Computed values

| Formula | Symmetry | Method | Result |
|---|---|---|---|
| CsZnScTe3 | Cmcm | r2SCAN+rVV10 | energy above hull (E_hull) 0.0 meV/atom; cohesive energy of the solid 3.56 eV per atom; ρ 5.19 g cm⁻³; formation energy E_f calculated with spin–orbit coupling (SOC) -1.192 eV per atom |
| Zn2GeAs4 | Pnma | r2SCAN meta-GGA | energy above hull (E_hull) 59 meV/atom; cohesive energy of the solid 2.78 eV per atom; ρ 5.50 g cm⁻³ |
| PbCdS2 | R-3m | r2SCAN meta-GGA | energy above hull (E_hull) 56 meV/atom; cohesive energy of the solid 3.13 eV per atom; ρ 6.84 g cm⁻³; formation energy E_f calculated with spin–orbit coupling (SOC) -0.619 eV per atom |
| Ga2TeSeS | Cc | r2SCAN+rVV10 | energy above hull (E_hull) 54 meV/atom; cohesive energy of the solid 3.46 eV per atom; ρ 4.86 g cm⁻³; formation energy E_f calculated with spin–orbit coupling (SOC) -0.588 eV per atom |
| RbCO2N4 | C2/c | r2SCAN meta-GGA | energy above hull (E_hull) 682 meV/atom; cohesive energy of the solid 4.32 eV per atom; ρ 2.71 g cm⁻³ |
| CePH | P6_3/mmc | r2SCAN meta-GGA | energy above hull (E_hull) 53 meV/atom; cohesive energy of the solid 4.36 eV per atom; ρ 5.88 g cm⁻³ |
| C10H11NO8Zn | P2_1 | r2SCAN+rVV10 | energy above hull (E_hull) 133 meV/atom; cohesive energy of the solid 4.93 eV per atom; ρ 2.12 g cm⁻³ |
| Ba6Y2PtRu3O18 | P3m1 | r2SCAN meta-GGA | energy above hull (E_hull) 3 meV/atom; cohesive energy of the solid 5.67 eV per atom; ρ 6.74 g cm⁻³; formation energy E_f calculated with spin–orbit coupling (SOC) -2.467 eV per atom |